formula	experimental value	method	remark	result
film of bixbyite Dy2O3(110) on InSe(0001) (P63/mmc)	-	r2SCAN+rVV10 with HSE06 band edges	4f levels left out	VBO (Dy2O3 relative to InSe) -0.516 eV; CBO (Dy2O3 relative to InSe) 3.85 eV
film of cubic InSb(100) on cubic CdTe(100), lattice match 2	the interface of InSb with CdTe: valence band offset = 0.87 eV (InSb's edge is the higher)	r2SCAN+rVV10 with dielectric-dependent hybrid r2SCAN band edges	-	VBO (InSb relative to CdTe) 0.63 eV
I-42m Cu2CdSiTe4(110) on Cmc21 Al4CO4(010)	-	r2SCAN+rVV10 with HSE06 band edges	-	VBO (Cu2CdSiTe4 relative to Al4CO4) 2.95 eV; CBO (Cu2CdSiTe4 relative to Al4CO4) -1.12 eV
film of cubic NaF(100) on cubic Mg2Sn(110)	-	r2SCAN+rVV10 with HSE06 band edges	-	VBO (NaF relative to Mg2Sn) -7.09 eV; CBO (NaF relative to Mg2Sn) 1.71 eV
film of trigonal MgBr2(0001) on trigonal Se(10-10)	-	r2SCAN+rVV10 with HSE06 band edges	-	VBO (MgBr2 relative to Se) -2.49 eV; CBO (MgBr2 relative to Se) 1.39 eV
film of trigonal CaMg2N2(10-11) on hexagonal ZnO(10-10)	-	r2SCAN+rVV10 with HSE06 band edges	-	VBO (CaMg2N2 relative to ZnO) 1.82 eV; CBO (CaMg2N2 relative to ZnO) 2.61 eV
film of rhombohedral GeTe(11-20) on trigonal SiO2(01-11)	-	r2SCAN+rVV10 with HSE06 band edges	-	VBO (GeTe relative to SiO2) 4.23 eV; CBO (GeTe relative to SiO2) -2.93 eV
film of tetragonal ZnGa2S4(100) on HfO2(010) (Pbca)	-	r2SCAN+rVV10 with HSE06 band edges	-	VBO (ZnGa2S4 relative to HfO2) 2.67 eV; CBO (ZnGa2S4 relative to HfO2) 0.23 eV
film of trigonal BaMg2P2(0001) on cubic Si(111), lattice match 2	-	r2SCAN+rVV10 with HSE06 band edges	-	VBO (BaMg2P2 relative to Si) -1.16 eV; CBO (BaMg2P2 relative to Si) -0.521 eV
film of cubic KMgF3(110) on tetragonal ZnCN2(110)	-	r2SCAN+rVV10 with HSE06 band edges	-	VBO (KMgF3 relative to ZnCN2) -3.90 eV; CBO (KMgF3 relative to ZnCN2) 0.98 eV
film of TiO2(110) (P42/mnm) on orthorhombic Cs2P3(111)	-	r2SCAN+rVV10 with HSE06 band edges	-	VBO (TiO2 relative to Cs2P3) -2.80 eV; CBO (TiO2 relative to Cs2P3) -0.81 eV
Fm-3m RbH(100) on I-4m2 KGa3(112)	-	r2SCAN+rVV10 with HSE06 band edges	-	VBO (RbH relative to KGa3) -2.39 eV; CBO (RbH relative to KGa3) 0.99 eV